Computed values

tetragonal Mn2 P3 Sc3 (P4/nmm, #129) was studied in DFT (PBEsol) (remark: the magnetic order is undecided), where its magnetic moment per formula unit equals 3.50 μB.
Within r2SCAN meta-GGA, Ca3NiN (Cmcm) is found to have a total spin moment per formula unit of 0.00 μB.
Au2RuO6 (P-1) was studied in r2SCAN meta-GGA, where its magnetic moment equals 0.00 μB/formula unit.
Within r2SCAN meta-GGA, Y2GeB2 (Cmmm) is found to have a net magnetic moment of 0.00 μB/formula unit.
tetragonal Al4 Ge1 Hf1 Sb1 (P4/nmm, #129) was studied in r2SCAN meta-GGA, where its magnetic moment equals 0.00 μB/formula unit.
monoclinic Lu5 O18 Pb1 Y6 (Pm, #6) was studied in r2SCAN meta-GGA, where its magnetic moment equals 0.00 μB/formula unit.
Within r2SCAN+rVV10, trigonal In1 Pt2 Te3 (P-3m1, #164) is found to have a total magnetic moment per formula unit of 0.00 μB.
hexagonal Bi1 Na1 Zn1 (P6_3mc, #186) was studied in r2SCAN+rVV10, where its magnetic moment equals 0.00 μB/formula unit.
Within HSE06 hybrid DFT, orthorhombic Cd1 Mg2 S3 (Cmc2_1, #36) is found to have a magnetic moment of 0.00 μB/formula unit.
KMn2Be2As3 (P4mm) was studied in r2SCAN meta-GGA, where its magnetic moment equals 0.00 μB per formula unit.
Within r2SCAN meta-GGA, tetragonal As2 Ca1 Si1 (I-42d, #122) is found to have a total magnetic moment per formula unit of 0.00 μB.
Within r2SCAN meta-GGA, tetragonal Be1 H1 P1 (P4/nmm, #129) is found to have a net magnetic moment of 0.00 μB/formula unit.
orthorhombic C5 Lu1 W3 Zr1 (Pmn2_1, #31) was studied in r2SCAN meta-GGA, where its total magnetic moment per formula unit equals 0.00 μB.
Within r2SCAN meta-GGA, orthorhombic Ac2 Ag5 Zn5 (Pmmm, #47) is found to have a total magnetic moment of 0.00 μB per formula unit.
Within r2SCAN+U, monoclinic Ba1 Cs2 F1 Fe1 I5 (Cm, #8) is found to have a total magnetic moment of 0.00 μB per formula unit.
Within r2SCAN meta-GGA, orthorhombic Cd1 Mg2 Se2 Te1 (Imm2, #44) is found to have a net moment per formula unit of 0.00 μB.
Within r2SCAN+U, triclinic Cl2 Cu3 F6 Ti1 (P-1, #2) is found to have a total magnetic moment of 0.00 μB per formula unit.
Within PW91, hexagonal Cu1 In1 O2 (P-6m2, #187) is found to have a total magnetic moment of 0.26 μB per formula unit.
tetragonal TmAgTe2 was studied in DFT (PBEsol) (remark: other calculations of this phase find no net moment), where its net magnetic moment equals 1.67 μB/formula unit.
Within r2SCAN+U, orthorhombic Ba1 F4 Mn1 (Cmc2_1, #36) (remark: in its own antiferromagnetic order) is found to have a magnetic moment of 0.00 μB/formula unit.
rhombohedral Cs1 F3 Sr1 (R-3c, #167) was studied in r2SCAN meta-GGA, where its magnetic moment per formula unit equals 0.00 μB.
Within r2SCAN+rVV10, LiSrGdSe3 (C2/m) is found to have a net magnetic moment per f.u. of 0.00 Bohr magnetons.
Within r2SCAN meta-GGA, trigonal As2 Mg2 O7 (P-3, #147) is found to have a net magnetic moment of 0.00 μB/formula unit.
Within r2SCAN meta-GGA, cubic C26 Y6 Zr21 (Fm-3m, #225) is found to have a total spin moment of 0.95 μB/formula unit.
FePt2Ni (C2/m) was studied in MS0 (remark: another spin order may be lower), where its magnetic moment equals 4.99 μB per formula unit.
rhombohedral Ca3 O5 Zn2 (R-3m, #166) was studied in r2SCAN meta-GGA, where its total moment μ_tot equals 0.00 μB per formula unit.
hexagonal Au1 Ho1 In1 (P-62m, #189) was studied in r2SCAN meta-GGA (remark: 4f moments left out), where its total magnetic moment equals 0.00 μB per formula unit.
Within DFT (PBEsol), orthorhombic C2 Hf4 Si1 (Cmcm, #63) is found to have a magnetic moment of 0.00 μB per formula unit.
cubic Ag1 Al1 Co1 Pt1 (F-43m, #216) was studied in r2SCAN meta-GGA (remark: doubtful; another spin order may be lower), where its total magnetic moment per formula unit equals 1.63 μB.
Zr4IrAu (F-43m) was studied in r2SCAN meta-GGA, where its total magnetic moment equals 0.55 μB/formula unit.
tetragonal Al1 Mn1 Si1 (P4/nmm, #129) was studied in r2SCAN meta-GGA, where its total spin moment equals 2.1 μB per formula unit.
Within r2SCAN meta-GGA, trigonal Ir2 Mg1 Sn2 (P-3m1, #164) is found to have a magnetic moment of 0.00 μB per formula unit.